formula & symmetry & method & result \\
\hline
Ag6ZnGa & P-6m2 & CHGNet 0.3.0 (machine-learned potential) & unit cell volume 139.5 Å³; number of atoms in the cell 8; volume per atom 17.44 Å³ \\
stishovite (silicon dioxide) & - & PBEsol & unit cell volume 47.13 Å³; number of formula units Z 2 \\
Ge5 V2 Zr4 & Ibam & r²SCAN & cell volume V (44 atoms) 759.9 Å³ \\
Co1 Cu1 Ni1 & P4/nmm & EAM (force field) & volume of the conventional unit cell (Z = 2) 67.86 Å³ \\
Li3Ca2PN4 & P21 & r²SCAN & volume of the unit cell 227.0 Å³; number of atoms in the cell 20; volume per atom 11.35 Å³ \\
Ag3 Au2 & C2/m & MACE-MPA-0 (machine-learned potential) & unit cell volume 179.9 Å³; number of atoms in the cell 10 \\
Ge5 Ni3 Sc2 & Ibam & PBE & unit cell volume (Z = 4) 631.2 Å³; volume per atom 15.78 Å³ \\
Br1 I1 Pb1 & P3m1 & rev-vdW-DF2 & volume of the unit cell (Z = 1) 116.1 Å³; volume per atom 38.72 Å³ \\
Dy1 Ga2 Te2 & P$\bar{3}$m1 & r²SCAN & volume of the conventional unit cell (Z = 1) 155.1 Å³ \\
Cu2 Ge1 S2 Se1 Te1 Zn1 & Cm & GAM & volume of the conventional unit cell (Z = 2) 372.3 Å³; volume per atom 23.27 Å³ \\
Hf4 Ni1 Si1 & P4/mcc & r²SCAN & unit cell volume 218.6 Å³; number of formula units Z 2 \\
Al1 Co1 Ta1 & Cmmm & PBEsol & unit cell volume (Z = 4) 167.1 Å³ \\
indium(II) sulfide (InS) & P6$_3$/mmc & PBE+D3(BJ) & cell volume V (Z = 4) 210.8 Å³ \\
Al2 Mg1 Te4 & I$\bar{4}$2m & r2SCAN+rVV10 & cell volume (14 atoms) 447.2 Å³ \\
Lu1 O8 Sc1 Ta2 & P2 & LDA & cell volume (12 atoms) 138.6 Å³ \\
Ca1 H4 N2 Th2 & Imm2 & r²SCAN & cell volume (18 atoms) 262.1 Å³ \\
Hg3 S3 Te1 Zn1 & Pmn2$_1$ & r²SCAN & conventional cell volume 421.7 Å³; number of atoms in the cell 16; volume per atom 26.36 Å³ \\
Au4 In1 P1 & F$\bar{4}$3m & PBEsol & unit cell volume 461.1 Å³; number of formula units Z 4 \\
Cu3SiO5 & I-42m & r²SCAN & unit-cell volume (Z = 8) 843.1 Å³; volume per atom 11.71 Å³ \\
Zr2TaGe6 & C222 & PBEsol & unit cell volume (Z = 2) 304.9 Å³; volume per atom 16.94 Å³ \\
O1 S2 Sc2 & Cmc2$_1$ & rVV10 & conventional cell volume 334.1 Å³; number of atoms in the cell 20 \\
2H-tin(IV) sulfide & P$\bar{3}$m1 & r2SCAN+rVV10 & unit cell volume 69.21 Å³; number of formula units Z 1 \\
La2 Mg2 Zn15 & R$\bar{3}$m & r²SCAN & cell volume V (hexagonal axes, 57 atoms) 962.2 Å³ \\
C$_{10}$H$_8$F$_6$N$_8$O & Cc & r2SCAN+rVV10 & unit-cell volume (132 atoms) 1307 Å³ \\
Hf4Zn2Ga5 & P2/m & r²SCAN & unit-cell volume (11 atoms) 190.1 Å³; volume per atom 17.28 Å³ \\
Al1 Li1 S4 Sn1 & I$\bar{4}$ & PBEsol & conventional cell volume (14 atoms) 318.3 Å³; volume per atom 22.73 Å³ \\
GaSnSb & P-3m1 & HSE06 & unit-cell volume 188.0 Å³; number of atoms in the cell 6; volume per atom 31.33 Å³ \\
B1 O4 V1 & I$\bar{4}$ & r²SCAN & volume of the unit cell 168.1 Å³; number of formula units Z 2 \\
Hg2 Mg1 Te6 Zn3 & Cm & PET-OMAD-S (machine-learned potential) & volume of the unit cell (Z = 2) 743.5 Å³ \\
Li2 Mg1 S4 Sn1 & I$\bar{4}$ & r²SCAN & cell volume (Z = 2) 356.5 Å³ \\
Ca11 O12 Pb1 & P$\bar{3}$m1 & HSE06 & cell volume (48 atoms) 680.2 Å³ \\
Sc6InAl & P4/mmm & r²SCAN & volume of the unit cell 180.3 Å³; number of formula units Z 1 \\